First-principles data

tetragonal SrAgSF [P4/nmm, #129] by DFT (r2SCAN) => E above hull 0.0 meV per atom, energy of cohesion 4.39 eV atom⁻¹, ρ_calc 5.43 g/cm^3
rhombohedral Ga2Al3P3As2 [R3m, #160], +1% (0001) biaxial strain by r2SCAN+rVV10 => atomic volume 22 Å³ per atom